DFT results

Ga₄GeS₄ (space group Pa3̄), (100) facet by r2SCAN → specific surface energy 0.73 J/m²
AlIrO₆Sr₂ (space group Fm3̄m), (331) facet by r2SCAN → specific surface energy 1.54 J/m²
WC-type zirconium monotelluride, [11̄00] axis strained uniaxially by +1.5% by r2SCAN (remark: doubtful: the average over energy may be far from the value at the Fermi level itself, and can even change the other way) → density of electronic states g(E) within roughly 0.2 eV on either side of the Fermi level 0.146 states/eV per atom
RuSc₃Zn₈ (space group P3m1) by r2SCAN → D(EF) 0.55 per eV per atom
C6H6N2O4S (space group Cc), +1.5% shear strain between [001] and [010] by HSE06+D3 → calculated Eg (direct) 3.924 eV, strain energy Es 0.008 meV atom⁻¹, shear stress τ 0.063 GPa
Al₈As₇Sb (space group F4̄3m), antisite Sb on the Al sublattice, on the 16e position, fractional coordinates 0.62, 0.62, 0.62 by HSE06 (remark: further charges may be stable) → 300 K emission peak width (FWHM) for capture of a CBM electron by the +2 charge state 0.27 eV
Fe4Ir3Pd (space group Pmmm) by r2SCAN → electric field gradient Vzz at Pd 3.89 ×10²¹ V/m², palladium electric field gradient (EFG) asymmetry parameter 0.21, abs(CQ) for Pd 62.0 MHz, highest Pd NQR frequency 18.4 MHz
Cs5SnP3 (space group P21/c) by r2SCAN+rVV10 → mass per unit volume 4.40 g/cm^3, energy above the lowest-energy combination of other phases 21 meV atom⁻¹, E_coh 2.51 eV/atom